First-principles data

crystal, space group, system, method, remark, result, expt.
ZrOsP, "P-62m, hexagonal", -, DFT (r2SCAN), -, energy above the hull (EAH) 26 meV per atom; cohesive energy (E_coh) 6.74 eV atom⁻¹; DOS(E_F) 0.67 per eV per atom; unrenormalized Sommerfeld coefficient γ_0 4.74 mJ/(mol K²); mass per unit volume 11.27 g/cm³; E_form (SOC) -1.001 eV atom⁻¹, -
Y3MgFe, "C2/m, monoclinic", -, DFT (r2SCAN), -, energy above the hull (EAH) 81 meV per atom; cohesive energy (E_coh) 3.72 eV atom⁻¹; DOS(E_F) 0.81 per eV per atom; unrenormalized Sommerfeld coefficient γ_0 9.50 mJ/(mol K²); mass per unit volume 4.22 g/cm³, -
Rb2AuCdO, "P21/m, monoclinic", -, r2SCAN+rVV10, -, energy above the hull (EAH) 78 meV per atom; cohesive energy (E_coh) 2.65 eV atom⁻¹; DOS(E_F) 0.20 per eV per atom; unrenormalized Sommerfeld coefficient γ_0 2.30 mJ/(mol K²); mass per unit volume 6.08 g/cm³; E_form (SOC) -0.706 eV atom⁻¹, -
La5Sb2AsN, P4/mmm, -, r2SCAN+rVV10, -, energy above the hull (EAH) 103 meV per atom; cohesive energy (E_coh) 5.23 eV atom⁻¹; DOS(E_F) 0.70 per eV per atom; unrenormalized Sommerfeld coefficient γ_0 14.85 mJ/(mol K²); mass per unit volume 6.35 g/cm³; E_form (SOC) -1.385 eV atom⁻¹, -
CaCo2In3, "Cmcm, orthorhombic", -, DFT (r2SCAN), -, energy above the hull (EAH) 210 meV per atom; cohesive energy (E_coh) 3.21 eV atom⁻¹; DOS(E_F) 0.39 per eV per atom; unrenormalized Sommerfeld coefficient γ_0 5.46 mJ/(mol K²); mass per unit volume 6.90 g/cm³, -
MnCrO3, "P-1, triclinic", -, r2SCAN+U, -, vib. entropy (50 K) 2.0 J/(mol K); vib. entropy (100 K) 11.5 J/(mol K); vib. entropy (200 K) 43.5 J/(mol K); vib. entropy (298 K) 75.5 J/(mol K); vib. entropy (600 K) 149.0 J/(mol K); vib. entropy (1000 K) 209.5 J/(mol K), -
LiMg4PdAu2, R-3m, -, DFT (r2SCAN), -, energy above the hull (EAH) 0.0 meV per atom; cohesive energy (E_coh) 3.01 eV atom⁻¹; DOS(E_F) 0.28 per eV per atom; unrenormalized Sommerfeld coefficient γ_0 5.36 mJ/(mol K²); mass per unit volume 7.39 g/cm³; E_form (SOC) -0.603 eV atom⁻¹, -
HfNb3CN3, Amm2, -, PBEsol+DMFT, -, Sommerfeld coefficient γ 5.840 mJ/(mol K²), -
Ta40W40Si20 metallic glass, -, -, DFT (r2SCAN), a learned potential made the glass, vibrational entropy (300 K) 4.17 k_B per atom; ZPE 32.3 meV per atom, -
CsCuC2, "P42/mmc, tetragonal", -, DFT (r2SCAN), -, vib. entropy (50 K) 32.0 J/(mol K); vib. entropy (100 K) 62.8 J/(mol K); vib. entropy (200 K) 105.6 J/(mol K); vib. entropy (298 K) 136.0 J/(mol K); vib. entropy (600 K) 195.2 J/(mol K); vib. entropy (1000 K) 242.4 J/(mol K), -
WRu6Al5, "Cmmm, orthorhombic", -, DFT (r2SCAN), -, energy above the hull (EAH) 0.0 meV per atom; cohesive energy (E_coh) 6.00 eV atom⁻¹; DOS(E_F) 0.52 per eV per atom; unrenormalized Sommerfeld coefficient γ_0 14.8 mJ/(mol K²); mass per unit volume 9.46 g/cm³; E_form (SOC) -0.685 eV atom⁻¹, -
TaCrB2, "Amm2, orthorhombic", -, DFT (r2SCAN), -, energy above the hull (EAH) 80 meV per atom; cohesive energy (E_coh) 6.53 eV atom⁻¹; DOS(E_F) 0.52 per eV per atom; unrenormalized Sommerfeld coefficient γ_0 4.92 mJ/(mol K²); mass per unit volume 10.77 g/cm³; E_form (SOC) -0.575 eV atom⁻¹, -
TiTa7, "P4/mmm, tetragonal", under uniaxial strain of -1% in the [001] direction, PBEsol+DMFT, -, Sommerfeld coefficient γ 30.520 mJ/(mol K²), -
NiCo2Pd, P3m1, -, PBEsol+DMFT, -, Sommerfeld coefficient γ 57.68 mJ/(mol K²), -
TiNb14V, "P4/mmm, tetragonal", -, DFT (r2SCAN), -, energy above the hull (EAH) 22 meV per atom; cohesive energy (E_coh) 6.20 eV atom⁻¹; DOS(E_F) 1.28 per eV per atom; unrenormalized Sommerfeld coefficient γ_0 48.5 mJ/(mol K²); mass per unit volume 8.18 g/cm³, -
Ba2AgGa, "P4/mmm, tetragonal", -, DFT (r2SCAN), -, energy above the hull (EAH) 77 meV per atom; cohesive energy (E_coh) 2.75 eV atom⁻¹; DOS(E_F) 0.53 per eV per atom; unrenormalized Sommerfeld coefficient γ_0 5.04 mJ/(mol K²); mass per unit volume 5.53 g/cm³, -
Y6MoO12, "R-3, rhombohedral", -, DFT (r2SCAN), -, vib. entropy (50 K) 21 J/(mol K); vib. entropy (100 K) 87 J/(mol K); vib. entropy (200 K) 245 J/(mol K); vib. entropy (298 K) 380 J/(mol K); vib. entropy (600 K) 669 J/(mol K); vib. entropy (1000 K) 902 J/(mol K), -
VPd11, "Cmmm, orthorhombic", -, DFT (r2SCAN), -, energy above the hull (EAH) 1 meV per atom; cohesive energy (E_coh) 4.28 eV atom⁻¹; DOS(E_F) 1.06 per eV per atom; unrenormalized Sommerfeld coefficient γ_0 30.0 mJ/(mol K²); mass per unit volume 11.49 g/cm³, -
epsilon-Ti2N, P42/mnm, -, PBEsol+DMFT, -, Sommerfeld coefficient γ 4.275 mJ/(mol K²), -
BaSrAs4, "Pm, monoclinic", -, r2SCAN+rVV10, -, vib. entropy (50 K) 34.8 J/(mol K); vib. entropy (100 K) 96.6 J/(mol K); vib. entropy (200 K) 184.8 J/(mol K); vib. entropy (298 K) 241.2 J/(mol K); vib. entropy (600 K) 343.8 J/(mol K); vib. entropy (1000 K) 420.0 J/(mol K), -
TiSe, "P21/m, monoclinic", -, r2SCAN+rVV10, -, energy above the hull (EAH) 73 meV per atom; cohesive energy (E_coh) 5.06 eV atom⁻¹; DOS(E_F) 0.49 per eV per atom; unrenormalized Sommerfeld coefficient γ_0 2.30 mJ/(mol K²); mass per unit volume 5.70 g/cm³, -
LiYSeS, "R3m, rhombohedral", -, DFT (r2SCAN), -, constant-volume heat capacity at 50 K 25.2 J/(mol K); constant-volume heat capacity at 100 K 61.6 J/(mol K); constant-volume heat capacity at 200 K 87.2 J/(mol K); constant-volume heat capacity at 298 K 93.6 J/(mol K); constant-volume heat capacity at 600 K 98.0 J/(mol K); constant-volume heat capacity at 1000 K 99.2 J/(mol K), -
HfNbCN, P4/mmm, -, DFT (r2SCAN), -, lowest q = 0 optical phonon frequency ν_opt (minus sign if imaginary) 171.4 cm⁻¹; average linear thermal expansion coefficient at room temperature 6.189 10⁻⁶/K; basal-plane linear expansion coefficient α_⊥ at room temperature 6.125 10⁻⁶/K; α_c at room temperature 6.318 10⁻⁶/K; average Grüneisen parameter at room temperature 1.936; heat capacity at constant pressure (300 K) 78.72 J/(mol K), -
D03 Cu3Sb, -, -, DFT (r2SCAN), -, energy above the hull (EAH) 210 meV per atom; cohesive energy (E_coh) 3.35 eV atom⁻¹; DOS(E_F) 0.26 per eV per atom; unrenormalized Sommerfeld coefficient γ_0 2.44 mJ/(mol K²); mass per unit volume 8.84 g/cm³; E_form (SOC) 0.213 eV atom⁻¹, Cu3Sb (phase not stated): formation enthalpy = -2.5 kcal/mol (298 K)